Task: estimate the r2SCAN+rVV10 result for C8H20Cu3N2O14P4 [P-1].
Answer: √⟨u²⟩ per Cartesian component for N at 0 K 0.065 angstrom, √⟨u²⟩ per Cartesian component for H at 0 K 0.140 angstrom, √⟨u²⟩ per Cartesian component for Cu at 0 K 0.044 angstrom, √⟨u²⟩ per Cartesian component for C at 0 K 0.068 angstrom, √⟨u²⟩ per Cartesian component for P at 0 K 0.044 angstrom and √⟨u²⟩ per Cartesian component for O at 0 K 0.062 angstrom

Q: What does r²SCAN give for Ga4B6O15 [R3]?
A: The √⟨u²⟩ per Cartesian component for Ga at 0 K is 0.036 angstrom, the √⟨u²⟩ per Cartesian component for B at 0 K is 0.052 angstrom and the √⟨u²⟩ per Cartesian component for O at 0 K is 0.053 angstrom.

Task: estimate the r²SCAN result for stannite-type Cu2CdSnS4.
Answer: √⟨u²⟩ per Cartesian component for Cu at 0 K 0.055 angstrom, √⟨u²⟩ per Cartesian component for Cd at 0 K 0.045 angstrom, √⟨u²⟩ per Cartesian component for Sn at 0 K 0.038 angstrom and √⟨u²⟩ per Cartesian component for S at 0 K 0.051 angstrom

Q: What does r²SCAN give for Rb3Nb(O2)4 [I-42m]?
A: The √⟨u²⟩ per Cartesian component for Rb at 0 K is 0.055 angstrom, the √⟨u²⟩ per Cartesian component for Nb at 0 K is 0.038 angstrom and the √⟨u²⟩ per Cartesian component for O at 0 K is 0.069 angstrom.

Q: What does r²SCAN give for CaSbF5 [P2_1/c]?
A: The √⟨u²⟩ per Cartesian component for Ca at 0 K is 0.054 angstrom, the √⟨u²⟩ per Cartesian component for Sb at 0 K is 0.038 angstrom and the √⟨u²⟩ per Cartesian component for F at 0 K is 0.070 angstrom.

Q: What does r²SCAN give for MgZr(PO4)2·4H2O [P-1]?
A: The √⟨u²⟩ per Cartesian component for Mg at 0 K is 0.054 angstrom, the √⟨u²⟩ per Cartesian component for Zr at 0 K is 0.034 angstrom, the √⟨u²⟩ per Cartesian component for H at 0 K is 0.150 angstrom, the √⟨u²⟩ per Cartesian component for P at 0 K is 0.040 angstrom and the √⟨u²⟩ per Cartesian component for O at 0 K is 0.065 angstrom.

Q: What does r²SCAN give for Na2Y2O(BO3)2 [P2_1/c]?
A: The √⟨u²⟩ per Cartesian component for Na at 0 K is 0.067 angstrom, the √⟨u²⟩ per Cartesian component for Y at 0 K is 0.035 angstrom, the √⟨u²⟩ per Cartesian component for B at 0 K is 0.053 angstrom and the √⟨u²⟩ per Cartesian component for O at 0 K is 0.059 angstrom.

Q: What does r²SCAN give for half-Heusler HfCoSb [F-43m]?
A: The √⟨u²⟩ per Cartesian component for Hf at 0 K is 0.028 angstrom, the √⟨u²⟩ per Cartesian component for Co at 0 K is 0.037 angstrom and the √⟨u²⟩ per Cartesian component for Sb at 0 K is 0.031 angstrom.

Task: estimate the r2SCAN+U result for monoclinic KCrF3.
Answer: √⟨u²⟩ per Cartesian component for K at 0 K 0.065 angstrom, √⟨u²⟩ per Cartesian component for Cr at 0 K 0.044 angstrom and √⟨u²⟩ per Cartesian component for F at 0 K 0.075 angstrom

Task: estimate the r²SCAN result for Ca3B2N4 [Pnnm].
Answer: √⟨u²⟩ per Cartesian component for Ca at 0 K 0.051 angstrom, √⟨u²⟩ per Cartesian component for B at 0 K 0.059 angstrom and √⟨u²⟩ per Cartesian component for N at 0 K 0.065 angstrom

Task: estimate the r²SCAN result for MgAu2F8 [P2_1/c].
Answer: √⟨u²⟩ per Cartesian component for Mg at 0 K 0.054 angstrom, √⟨u²⟩ per Cartesian component for Au at 0 K 0.035 angstrom and √⟨u²⟩ per Cartesian component for F at 0 K 0.067 angstrom

Q: What does r²SCAN give for cubic Ti2C?
A: The √⟨u²⟩ per Cartesian component for Ti at 0 K is 0.039 angstrom and the √⟨u²⟩ per Cartesian component for C at 0 K is 0.052 angstrom.

Task: estimate the r²SCAN result for NiIr7 [Fm-3m].
Answer: √⟨u²⟩ per Cartesian component for Ni at 0 K 0.040 angstrom and √⟨u²⟩ per Cartesian component for Ir at 0 K 0.026 angstrom

Task: estimate the r²SCAN result for La2PdO4 [P4/ncc].
Answer: √⟨u²⟩ per Cartesian component for La at 0 K 0.034 angstrom, √⟨u²⟩ per Cartesian component for Pd at 0 K 0.036 angstrom and √⟨u²⟩ per Cartesian component for O at 0 K 0.058 angstrom

Task: estimate the r²SCAN result for CaZn2(PO4)2 [P-1].
Answer: √⟨u²⟩ per Cartesian component for Ca at 0 K 0.050 angstrom, √⟨u²⟩ per Cartesian component for Zn at 0 K 0.045 angstrom, √⟨u²⟩ per Cartesian component for P at 0 K 0.041 angstrom and √⟨u²⟩ per Cartesian component for O at 0 K 0.060 angstrom

Q: What does r²SCAN give for TiAsTe [Immm]?
A: The √⟨u²⟩ per Cartesian component for Ti at 0 K is 0.041 angstrom, the √⟨u²⟩ per Cartesian component for As at 0 K is 0.039 angstrom and the √⟨u²⟩ per Cartesian component for Te at 0 K is 0.034 angstrom.

Task: estimate the r²SCAN result for ordered Ge0.5Si0.5 [P-6m2].
Answer: √⟨u²⟩ per Cartesian component for Ge at 0 K 0.040 angstrom and √⟨u²⟩ per Cartesian component for Si at 0 K 0.048 angstrom

Task: estimate the r2SCAN+rVV10 result for Y2TeSe2 [Immm].
Answer: √⟨u²⟩ per Cartesian component for Y at 0 K 0.041 angstrom, √⟨u²⟩ per Cartesian component for Te at 0 K 0.049 angstrom and √⟨u²⟩ per Cartesian component for Se at 0 K 0.043 angstrom

Q: What does r²SCAN give for γ-BiB3O6?
A: The √⟨u²⟩ per Cartesian component for Bi at 0 K is 0.032 angstrom, the √⟨u²⟩ per Cartesian component for B at 0 K is 0.048 angstrom and the √⟨u²⟩ per Cartesian component for O at 0 K is 0.051 angstrom.

Q: What does r²SCAN give for Ba2CaCrO6 [Fm-3m]?
A: The √⟨u²⟩ per Cartesian component for Ba at 0 K is 0.039 angstrom, the √⟨u²⟩ per Cartesian component for Ca at 0 K is 0.043 angstrom, the √⟨u²⟩ per Cartesian component for Cr at 0 K is 0.039 angstrom and the √⟨u²⟩ per Cartesian component for O at 0 K is 0.064 angstrom.

Task: estimate the r²SCAN result for scheelite-type LaAsO4.
Answer: √⟨u²⟩ per Cartesian component for La at 0 K 0.033 angstrom, √⟨u²⟩ per Cartesian component for As at 0 K 0.034 angstrom and √⟨u²⟩ per Cartesian component for O at 0 K 0.058 angstrom